formula, space group, method, result, experiment
PaCrMgO6, C2, r²SCAN, energy above the ground-state hull 150 meV per atom; cohesive energy (E_coh) 5.99 eV atom⁻¹; D_calc 6.33 g cm⁻³; formation enthalpy with spin-orbit coupling -2.825 eV atom⁻¹, -
Sr3Cr2O8, P-1, r²SCAN+U, energy above the ground-state hull 0.0 meV per atom; D_calc 4.55 g cm⁻³, -
ThP4O12, P-1, r²SCAN, energy above the ground-state hull 0.0 meV per atom; cohesive energy (E_coh) 5.85 eV atom⁻¹; D_calc 3.99 g cm⁻³; formation enthalpy with spin-orbit coupling -2.702 eV atom⁻¹, ThP4O12 (orthorhombic): density = 4.08 g/cm³ (289 K)
TiUK2Se4, P2/m, r²SCAN+rVV10, energy above the ground-state hull 14 meV per atom; cohesive energy (E_coh) 4.47 eV atom⁻¹; D_calc 5.23 g cm⁻³; formation enthalpy with spin-orbit coupling -1.523 eV atom⁻¹, -